{"formula": "Ac3SnI3", "sg": "I4132", "xc": "r²SCAN+rVV10", "magnetic moment per atom [μB per atom]": 0.00}
{"formula": "Sc11Ag4In9", "sg": "Cmmm", "xc": "r2SCAN", "Vzz at the Ag nucleus [×10²¹ V/m²]": -1.49, "quadrupole asymmetry parameter for silver": 0.93}